First-principles data

PBEsol gives Si: silicon with 1 O and 3 H added, in charge state −1, structure a112f6 an energy referenced to the starting point of -0.50 eV.